Calculated properties

At the DFT (r2SCAN) level, HfZrTi2N4 (P4mm) shows a cell volume of 86.43 Å³ and a number of formula units Z of 1.

According to r2SCAN+rVV10, tetragonal CrSCl (I41/a) has a cell volume of 942.7 Å³ and a number of atoms in the cell of 48.

According to PET-OMAD-S (machine-learned potential), monoclinic Au2Al2SSe3 (C2) has a cell volume of 357.3 Å³, a number of atoms in the cell of 16 and a volume per atom of 22.33 Å³.

According to DFT (r2SCAN), cubic Y2O3 (Ia-3) has a cell volume (Z = 16) of 1194 Å³.

At the DFT (PBEsol) level, trigonal TaNb2CN2 (P-3m1) shows a cell volume (Z = 1) of 64.09 Å³.

At the r2SCAN+rVV10 level, monoclinic Sn2GeCl6 (P21/c) shows a cell volume of 938.9 Å³, a number of atoms in the cell of 36 and a volume per atom of 26.08 Å³.

At the r2SCANh level, orthorhombic SrNb6O16 (Amm2) shows a cell volume of 588.8 Å³ and a number of atoms in the cell of 46.

According to HSEsol, W18O49 (P2/m) has a cell volume (Z = 1) of 862.3 Å³.